First-principles data

Within r2SCAN, Ca2Ti6O11N2 (space group Cm) is found to have a conduction-band effective mass of 1.80 m0.